Task: estimate the r2SCAN result for Ag$_{6}$AtCl$_{5}$ (space group C2/m, No. 12).
Answer: electrons per atom (filled shells, Ag 4d) 9.9, band centre from the valence band top (filled shells, Ag 4d) -2.57 eV, electrons per atom (filled shells, At 6p) 5.3, band centre from the valence band top (filled shells, At 6p) -2.35 eV, electrons per atom (filled shells, Cl 3p) 5.6 and band centre from the valence band top (filled shells, Cl 3p) -3.51 eV

Q: What does PBEsol give for Ba6Ni5O15 (space group R32)?
A: The volume is 13.6 Å³ per atom.

Q: What does PBE0 give for MgSn4Se5 (space group C2/m) (on the lattice of MgPb4Se5)?
A: The calculated smallest direct gap is 1.212 eV.

Task: estimate the r2SCAN result for the Ba-Sn compound BaSn (space group I4$_{1}$/amd, No. 141).
Answer: mean interband ε2 from 800 to 2500 nm 9.6